Simulation summary

kaolinite (Al2H4O9Si2), sheet, 1-layer-thick film
functional: HSE06+D3
calculated band gap Eg: 5.83 eV

Rb2ThBr2Cl4 (I4/mmm)
functional: r2SCAN+rVV10
heat of formation: -2.32 eV per atom